Simulation summary

formula & space group & functional & result \\
\hline
Ge7S2Se2Te3 & R-3m & PET-OMat-S (machine-learned potential) & unit-cell volume (hexagonal axes) 997.9 Å³; number of atoms in the cell 42 \\
B2 ScCu & Pm-3m & PBE & unit-cell volume (Z = 1) 34.41 Å³; volume per atom 17.20 Å³ \\
monoclinic C4KY & C2/m & PBE & unit-cell volume (12 atoms) 219.6 Å³; volume per atom 18.30 Å³ \\
monoclinic MoSSe & Cm & rVV10 & unit-cell volume (Z = 4) 238.8 Å³ \\
trigonal SSeSn3Te & P3m1 & r2SCAN+rVV10 & unit-cell volume (Z = 1) 165.9 Å³ \\
delta′-NbN & P63/mmc & LDA & unit-cell volume 41.04 Å³; number of formula units Z 2 \\
BiAlO3 & P21/m & MACE-MPA-0 (machine-learned potential) & unit-cell volume 139.3 Å³; number of formula units Z 2; volume per atom 13.93 Å³ \\
ilmenite-type MgO3Si & - & PBE & unit-cell volume (hexagonal axes, Z = 6) 271.8 Å³ \\
cubic B4NP3 & P-43m & PBE & unit-cell volume (Z = 1) 81.68 Å³ \\
monoclinic GeNi2Pd2Si3 & Pm & PBE & unit-cell volume 112.5 Å³; number of formula units Z 1 \\
monoclinic Hg4O2STe & Cm & PBEsol & unit-cell volume 347.0 Å³; number of atoms in the cell 16 \\
trigonal Ba2H3I & P-3m1 & LAK & unit-cell volume 147.4 Å³; number of formula units Z 1 \\
CeV2O6(IO3) & Pbcm & r²SCAN & unit-cell volume (Z = 4) 737.4 Å³ \\
trigonal SZn & P3m1 & Stillinger-Weber (force field) & unit-cell volume (20 atoms) 395.0 Å³ \\
orthorhombic ordered Hf0.5Ti0.5O2 & P212121 & SevenNet-0 (machine-learned potential) & unit-cell volume 291.9 Å³; number of atoms in the cell 24; volume per atom 12.16 Å³ \\
Y4AgAl3 & P4/mmm & PBEsol & unit-cell volume (8 atoms) 182.5 Å³ \\
Ba3PBi & P63/mmc & PBE & unit-cell volume (Z = 2) 426.8 Å³; volume per atom 42.68 Å³ \\
NiPt & P2/m & r²SCAN & unit-cell volume 160.1 Å³; number of atoms in the cell 12 \\
monoclinic NbO4Tm & - & r²SCAN & unit-cell volume (24 atoms) 284.4 Å³; volume per atom 11.85 Å³ \\
trigonal N2Sr3 & P-3m1 & HSE06 & unit-cell volume 122.2 Å³; number of atoms in the cell 5 \\
cubic B6Y & Pm-3m & r²SCAN & unit-cell volume 68.42 Å³; number of atoms in the cell 7 \\
orthorhombic Br3CsPb & - & LAK & unit-cell volume 773.5 Å³; number of atoms in the cell 20 \\
trigonal PtSeTe & P3m1 & PBEsol & unit-cell volume 65.37 Å³; number of atoms in the cell 3; volume per atom 21.79 Å³ \\
rhombohedral B4BiPSb2 & R3m & r2SCAN0 & unit-cell volume (hexagonal axes) 401.7 Å³; number of formula units Z 3 \\